Simulation summary

strontium thioaluminate [#70], point defect Al_S, 32h site at (0.0, 0.25, 0.67) | DFT-HSE06 (remark: further charges may be stable) | (+1/+3) defect level above the top of the valence band 1.84 eV | (+1/+3) defect level below the bottom of the conduction band 2.97 eV | (0/+1) defect level above the top of the valence band 2.59 eV | (0/+1) defect level below the bottom of the conduction band 2.22 eV | (-1/0) defect level above the top of the valence band 3.65 eV | (-1/0) defect level below the bottom of the conduction band 1.16 eV
TaSc2Mg3N6 [#12] | DFT-r2SCAN | ω_p 2.82 eV | √⟨v_F²⟩ 3.44 ×10⁵ m/s | interconnect figure of merit ρλ 22.3 ×10⁻¹⁶ Ω m² | lowest plasma frequency ω_p 2.36 eV | ħω_p (max) 3.02 eV | best-axis ρλ 20.0 ×10⁻¹⁶ Ω m²
AcNiTcO6 [P312] | r2SCAN+U | Ni spin moment magnitude (with SOC) 1.64 μ_B | total spin moment (SOC included) 2.00 μB per formula unit
Ba2Si2O5(OH)2·H2O [#43] | DFT-r2SCAN | electron m* (∥ b) 0.47 m_0 | electron effective mass m_e* along the c direction 0.47 m_0 | electron mass parallel to the a-axis 0.48 m_0
Nb2MgSi [#140] | DFT-r2SCAN | formation energy -0.1 eV/atom
Ge0.23Te0.38Se0.39 glass | r2SCAN+rVV10 (remark: a learned potential made the glass) | harmonic phonon specific heat at 500 K 0.256 kJ/(kg K) | harmonic phonon specific heat at 600 K 0.257 kJ/(kg K)
InNbTi2 [#225], (110) face, t_film = 11.6 Å | DFT-HSE06 | vacuum work function 4.5 eV
SnSiO3 [#13] | DFT-r2SCAN | 46 component of the elastic stiffness tensor in Voigt notation -1.2 GPa
GaAuV2 [#123] | r2SCAN with spin–orbit coupling | magnetocrystalline anisotropy K -1.60 MJ/m³ | magnetic anisotropy energy (MAE) -0.30 meV per magnetic atom
Y2CaS4 [#63] | DFT-r2SCAN | hole effective mass along [001] 0.40 m_0 | effective mass of holes in the b direction 1.9 m_0 | hole effective mass along [100] 4.0 m_0
AlIn2BAs4 [#38] | PET-MAD-S 1.6 (machine-learned potential) | atomic volume 23 A^3/atom
La2SrSe4 [#122] | r2SCAN+rVV10 | mass per unit volume 5.96 g/cc | energy relative to competing phases -16 meV per atom | atomization energy per atom 5.40 eV/atom
Hf2MnZn [P4/mmm] | DFT-r2SCAN | spectral position of the reflectivity minimum 500 nm | dip reflectance 47 %
PuK2CsBr6 [#14] | r2SCAN+U | main component V_zz of the EFG tensor at Cs 1.49 ×10²¹ V/m² | Cs-site field-gradient asymmetry parameter 0.88 | size of the Cs NMR quadrupolar coupling C_Q 0.124 MHz | frequency of the uppermost Cs NQR line 0.024 MHz | main component V_zz of the EFG tensor at K -1.24 ×10²¹ V/m² | K-site field-gradient asymmetry parameter 0.87
Cu3Au-type PbPt3 | LAK | near-Fermi-level density of states (DOS, window half-width ≈ 0.2 eV) 0.288 states/eV per atom | mean Fermi speed 2.820 10⁵ m/s
GeSiS4 [I-4] | r2SCAN+rVV10 | modulus of rigidity (G) 20 GPa | Young's modulus of elasticity 49 GPa
Ba5Er2Al2ZrO13 [P63/mmc] | DFT-r2SCAN | electron effective mass m_n* (density of states) 0.98 m_0 | 300 K effective density of conduction-band states N_C 2.5e+19 cm⁻³ | gap to the next-higher conduction band 0.00 eV | hole mass 3.1 m_0 | hole DOS effective mass 3.6 m_0 | VB effective density of states at 300 K 1.7e+20 cm⁻³
Pu3NaRb4O12 [#229] | DFT-r2SCAN | VB effective density of states at 300 K 1.6e+20 cm⁻³ | separation of the two highest valence bands in the VBM spin channel 0.08 eV | energy separation between the spin-up and spin-down valence-band maxima 0.90 eV
CrZnBi2O6 [#8] | DFT-HSE06 | magnitude of the largest Cr magnetic moment within atomic spheres 1.60 μ_B
Zn2In2NbN5 [P1] | DFT-r2SCAN | atomic volume 14 A^3/atom
CeEuAgSi3 [Fmmm] | DFT-r2SCAN | ω_p 1.85 eV | √⟨v_F²⟩ 2.21 ×10⁵ m/s | interconnect figure of merit ρλ 36.7 ×10⁻¹⁶ Ω m² | lowest plasma frequency ω_p 1.40 eV | ħω_p (max) 2.14 eV | best-axis ρλ 27.6 ×10⁻¹⁶ Ω m²
AgTbSe2 [#109] | DFT-HSE06 | σ/τ (undoped, 900 K) 0.0010 ×10¹⁸ per Ω m s
Ir4ScLa2Ge3 [#115] | DFT-r2SCAN | main component V_zz of the EFG tensor at La 6.57 ×10²¹ V/m² | La-site field-gradient asymmetry parameter 0.84 | size of the La NMR quadrupolar coupling C_Q 32.7 MHz | frequency of the uppermost La NQR line 6.48 MHz | main component V_zz of the EFG tensor at Sc 1.38 ×10²¹ V/m² | Sc-site field-gradient asymmetry parameter 0.00
Au2Pt7Ca3 [#166] | DFT-r2SCAN | modulus of rigidity (G) 53.4 GPa | Young's modulus of elasticity 143 GPa | Poisson coefficient 0.34 | mass per unit volume 13.8 g/cc | bulk modulus under hydrostatic loading 151 GPa | universal anisotropy index A^U 0.53
AlGa2N2As [#156], external pressure of 2 GPa | DFT-r2SCAN | ΔV/V -1.508 %
K2CP2 [#12] | DFT-HSE06 | calculated band-gap energy 2.3 eV
Ru3V2Ti [#123] | DFT-r2SCAN | atomization energy per atom 5.95 eV/atom
MnCo4S8 [#12], calculated at 600 K | DFT-r2SCAN (remark: metallic, and in good metals electrons carry most of the heat; the lattice part leaves out scattering by electrons, so may be too high) | phonon thermal conductivity (κ_ph) 5.0 W/mK | lattice thermal conductivity without isotope scattering 5.0 W/mK | lattice thermal conductivity κ_L for 100 nm grains 4.0 W/mK | phonon thermal diffusivity D_ph 2.0 mm²/s | constant-volume heat capacity 2.57 MJ/(m³ K) | specific-heat-weighted anharmonic phonon linewidth in percent of frequency 1.9
NaHgSbSe4 [I-4], on the lattice of NaHgSbS4 | DFT-HSE06 (remark: without LO-TO splitting) | highest Γ-point phonon frequency 270 1/cm
Pt5Cr [#6], +1.2% [010] uniaxial strain | HSE03 | net spin moment 0.0 μB/atom
Y6Ru2Ag [Immm] | DFT-r2SCAN | R(450 nm) 55 % | R(550 nm) 56 % | R(633 nm) 56 % | R(650 nm) 56 %
Rh2V [#139] | DFT-PBEsol | near-Fermi-level density of states (DOS, window half-width ≈ 0.2 eV) 1.166 states/eV per atom | mean Fermi speed 3.971 10⁵ m/s | VRH shear modulus G 106.2 GPa | VRH Young's modulus 280.7 GPa | single-crystal elastic constant C11 456.0 GPa | single-crystal elastic constant C12 112.3 GPa